DFT results

InPd (R$\bar{3}$m, #166) was studied in PBEsol, where its cell volume (hexagonal axes, 6 atoms) equals 106.4 Å³. Within PBE+D3(BJ), ReW$_{3}$S$_{6}$Se$_{2}$ (P3m1, #156) is found to have a volume of the conventional unit cell (12 atoms) of 215.6 Å³. Within PBE+U, CrSrBa$_{2}$O$_{5}$ (I4/mcm, #140) is found to have a volume of the conventional unit cell (Z = 4) of 617.0 Å³ and a volume per atom of 17.14 Å³. Within r2SCAN+rVV10, ReNbO$_{6}$ (C2, #5) is found to have a unit cell volume of 214.6 Å³ and a number of atoms in the cell of 16. Pd4AgCdP (P4/mmm) was studied in PBEsol, where its volume of the conventional unit cell (Z = 1) equals 107.9 Å³ and its volume per atom equals 15.41 Å³. Within LDA, Re2B (I4/mcm) is found to have a unit cell volume of 134.1 Å³ and a number of atoms in the cell of 12. PuNiHgO$_{6}$ (C2/c, #15) was studied in r2SCAN+U, where its cell volume V equals 496.4 Å³, its number of formula units Z equals 4 and its volume per atom equals 13.79 Å³. Ag2CoIn3Sn2 (Pm) was studied in PBE, where its unit-cell volume equals 178.9 Å³ and its number of formula units Z equals 1. Within r2SCAN, Ba$_{2}$SnAs$_{2}$O$_{8}$ (R$\bar{3}$m, #166) is found to have a cell volume V (hexagonal axes, Z = 3) of 595.5 Å³ and a volume per atom of 15.27 Å³. Y2Cr2S5 (R-3m) was studied in r2SCAN+rVV10, where its unit cell volume (hexagonal axes, 27 atoms) equals 578.1 Å³. RbPd2Se3 (R-3m) was studied in r2SCAN+rVV10, where its unit-cell volume (hexagonal axes) equals 932.8 Å³ and its number of formula units Z equals 6. CsK5P2 (P3m1) was studied in r2SCAN, where its unit cell volume equals 295.3 Å³ and its number of atoms in the cell equals 8. Within r2SCAN+rVV10, SrCs$_{2}$Cl$_{4}$ (Pbam, #55) is found to have a unit cell volume of 516.5 Å³, a number of formula units Z of 2 and a volume per atom of 36.89 Å³. Zn$_{5}$SnS$_{3}$Se$_{3}$ (P3m1, #156) was studied in MACE-MPA-0 (machine-learned potential), where its volume of the unit cell (12 atoms) equals 286.8 Å³ and its volume per atom equals 23.90 Å³. Mg$_{5}$CaSe$_{6}$ (C2/m, #12) was studied in r2SCAN-L, where its volume of the unit cell equals 507.9 Å³ and its number of atoms in the cell equals 24. Within r2SCAN, SnIn$_{2}$HgS$_{6}$ (I4$_{1}$/amd, #141) is found to have a volume of the unit cell (Z = 8) of 1926 Å³. Ir3Co (Pm-3m) was studied in PET-OMat-S (machine-learned potential), where its unit-cell volume equals 54.60 Å³ and its number of formula units Z equals 1. Ti$_{4}$ZrScZn$_{12}$O$_{7}$N$_{11}$ (Pc, #7) was studied in HSE06, where its volume of the unit cell equals 884.2 Å³, its number of formula units Z equals 2 and its volume per atom equals 12.28 Å³. V$_{4}$Sr$_{4}$O$_{11}$ (Pm, #6) was studied in HSE06, where its unit-cell volume equals 235.6 Å³, its number of atoms in the cell equals 19 and its volume per atom equals 12.40 Å³. Co$_{4}$ZnCu$_{3}$O$_{12}$ (Im$\bar{3}$, #204) was studied in r2SCAN+U, where its unit cell volume (Z = 2) equals 349.6 Å³. Within rVV10, C4H24Cl2N8NiO8Se4 (P-1) is found to have a unit cell volume (51 atoms) of 530.7 Å³. Within PBEsol, ordered PtGe$_{0.5}$Si$_{0.5}$ (Pmc2$_{1}$, #26) is found to have a cell volume V (8 atoms) of 124.5 Å³. Within r2SCAN+U, PtNi$_{2}$CuO$_{5}$ (P$\bar{1}$, #2) is found to have a cell volume V of 190.4 Å³ and a number of formula units Z of 2. Pd$_{4}$Te$_{3}$Se$_{2}$ (C2/m, #12) was studied in r2SCAN, where its unit cell volume equals 387.7 Å³ and its number of formula units Z equals 2. Within PBE, Cu$_{3}$PSb (Pmm2, #25) is found to have a cell volume of 87.48 Å³ and a number of formula units Z of 1. Within PBEsol, CuAuSn (I4/mmm) is found to have a conventional cell volume (12 atoms) of 213.7 Å³ and a volume per atom of 17.81 Å³. Zn$_{5}$SSe$_{4}$ (I$\bar{4}$m2, #119) was studied in PET-OMAD-S (machine-learned potential), where its volume of the unit cell equals 434.1 Å³ and its number of formula units Z equals 2. Fe$_{2}$CuNaO$_{4}$ (P2$_{1}$, #4) was studied in r2SCAN+rVV10, where its conventional cell volume (16 atoms) equals 219.8 Å³ and its volume per atom equals 13.74 Å³. Within SCAN+rVV10, InSbS2Se (P21/m) is found to have a volume of the conventional unit cell (Z = 2) of 262.6 Å³. C2N2SeS2 (Pnma) was studied in r2SCAN+rVV10, where its cell volume (Z = 4) equals 530.6 Å³ and its volume per atom equals 18.95 Å³. Within r2SCAN, Zr$_{3}$As$_{4}$ (I$\bar{4}$3d, #220) is found to have a cell volume V of 544.6 Å³ and a number of atoms in the cell of 28. Within r2SCAN+rVV10, Rb2LiScCl6 (Fm-3m) is found to have a cell volume (40 atoms) of 1001 Å³.